DFT results

When C5H3N2S2 (P21) is calculated with r²SCAN+rVV10, the energy offset ΔE to the next same-spin valence band is 0.00 eV.
When barium monoferrite (BaFe$_2$S$_4$) is calculated with r2SCAN, the energy offset ΔE to the next same-spin valence band is 0.20 eV.
We ran r2SCAN on Ce$_3$GeNaS$_7$ (P6$_3$) and found that its energy offset ΔE to the next same-spin valence band is 0.00 eV and its absolute energy difference between the majority- and minority-spin VBMs is 1.18 eV.
When CuS$_4$SnTl$_2$ (I$\bar{4}$) is calculated with r²SCAN+rVV10, the energy offset ΔE to the next same-spin valence band is 0.18 eV.
When α-As$_2$Cu$_2$O$_7$ is calculated with r2SCAN, the energy offset ΔE to the next same-spin valence band is 0.00 eV.
When Ba$_5$Gd$_8$O$_{21}$Zn$_4$ (I4/m) is calculated with r2SCAN, the energy offset ΔE to the next same-spin valence band is 0.02 eV.
When RbAgNpSe3 (Cmcm) is calculated with r²SCAN+rVV10, the energy offset ΔE to the next same-spin valence band is 0.02 eV.
When Cl$_6$Eu$_4$O (P6$_3$mc) is calculated with r²SCAN+rVV10, the energy offset ΔE to the next same-spin valence band is 0.00 eV.
We ran r²SCAN+rVV10 on CeAgTeSe (R-3m) and found that its energy offset ΔE to the next same-spin valence band is 0.05 eV.
When CoO$_6$TaW (P4$_2$nm) is calculated with r²SCAN+U, the energy offset ΔE to the next same-spin valence band is 0.00 eV.
When Na2Mn2S3 (C2/c) is calculated with r2SCAN, the energy offset ΔE to the next same-spin valence band is 0.00 eV.
We ran r2SCAN on Ba$_2$O$_6$PbYb (P$\bar{1}$) and found that its energy offset ΔE to the next same-spin valence band is 0.01 eV.
When cubic CsFeO$_2$ is calculated with r²SCAN+U, the energy offset ΔE to the next same-spin valence band is 0.00 eV.
When Cu$_3$FeTe$_4$Tl$_2$ (C222) is calculated with r²SCAN+rVV10, the energy offset ΔE to the next same-spin valence band is 0.04 eV.
When CrPaSi2O8 (I-4m2) is calculated with r²SCAN+U, the energy offset ΔE to the next same-spin valence band is 0.00 eV.
When Sr2SmCu2TaO8 (P4/mmm) is calculated with r2SCAN, the energy offset ΔE to the next same-spin valence band is 0.00 eV.
When Cs$_2$Li$_2$Te$_4$U (C2/m) is calculated with r²SCAN+rVV10, the energy offset ΔE to the next same-spin valence band is 0.46 eV.
We ran r2SCAN on BaAg2CuV2O8 (P-1) and found that its energy offset ΔE to the next same-spin valence band is 0.02 eV.
When AgBr$_6$Fr$_2$Pu (Fm$\bar{3}$m) is calculated with r²SCAN+rVV10, the energy offset ΔE to the next same-spin valence band is 0.00 eV and the absolute energy difference between the majority- and minority-spin VBMs is 1.00 eV.
When Cl$_{12}$Cs$_4$CuP$_2$ (C2/m) is calculated with r²SCAN+rVV10, the energy offset ΔE to the next same-spin valence band is 0.19 eV.
We ran r2SCAN on Ba$_2$IrO$_6$Pb (C2/m) and found that its energy offset ΔE to the next same-spin valence band is 0.01 eV.
We ran r²SCAN+rVV10 on Ca$_3$EuI$_8$ (R$\bar{3}$m) and found that its energy offset ΔE to the next same-spin valence band is 0.00 eV and its absolute energy difference between the majority- and minority-spin VBMs is 2.52 eV.
We ran r²SCAN+U on NaCo2(SeO4)2(OH)·H2O (Cm) and found that its energy offset ΔE to the next same-spin valence band is 0.00 eV.
We ran r²SCAN+U on 12H-Ba$_6$Mn$_2$Na$_2$O$_{17}$Ru$_2$ and found that its energy offset ΔE to the next same-spin valence band is 0.00 eV.
When RaCuFeCmO$_5$ (P4mm) is calculated with r²SCAN+U, the energy offset ΔE to the next same-spin valence band is 0.50 eV.
We ran r²SCAN+U on Li3Cr2VO6 (C2/m) and found that its energy offset ΔE to the next same-spin valence band is 0.05 eV.